Bi1 In2 Sb1 Te6 (Pm, #6) by r2SCAN+rVV10 => unit cell volume 326.8 Å³, number of formula units Z 1, volume per atom 32.68 Å³